Calculated properties

- tetragonal Y5CuZn4 (P4/mmm): r²SCAN enthalpy of formation -0.35 eV atom⁻¹
- tetragonal Cs4InAsCl12 (P4/mmm): r2SCAN+rVV10 n(Cs 5p) per atom summed over filled states 6.0, mean energy of the filled cesium 5p states measured from the valence band edge -6.02 eV, n(In 5s) per atom summed over filled states 0.8, mean energy of the filled indium 5s states measured from the valence band edge -5.46 eV, n(In 5p) per atom summed over filled states 1.4, n(As 4s) per atom summed over filled states 0.8
- Fe3Pt12Zn (P4/mmm): r²SCAN average net Bader charge per Fe atom 1.05 e, average net Bader charge per Pt atom -0.33 e, average net Bader charge per Zn atom 0.79 e
- ZnO0.978Te0.022 (F-43m), randomly mixed alloy: r²SCAN mixing energy per atom (ΔE_mix) 26.0 meV/atom, regular-solution interaction parameter 2.389 eV per shared site, density 5.79 g/cc, (V − V_Vegard)/V_Vegard -0.3 %
- parakeldyshite (Na2ZrSi2O7) (P-1): r²SCAN n(Zr 4d) per atom summed over filled states 1.7, mean energy of the filled zirconium 4d states measured from the valence band edge -3.22 eV, n(Si 3p) per atom summed over filled states 0.9, mean energy of the filled silicon 3p states measured from the valence band edge -3.91 eV, n(O 2p) per atom summed over filled states 5.1, mean energy of the filled oxygen 2p states measured from the valence band edge -2.27 eV
- UPtGa5 (P4/mmm): r²SCAN enthalpy of formation -0.54 eV atom⁻¹
- Nb3VTe8 (R-3m), sheet, 1 layer: rVV10 (remark: not the ground state) energy of cleavage 0.45 J/m^2
- RbNa2AgBr4 (Cmcm): r2SCAN+rVV10 first-neighbor distance r(Ag–Br) 2.65 Å, first-neighbor distance r(Na–Br) 2.92 Å, first-neighbor distance r(Rb–Br) 3.35 Å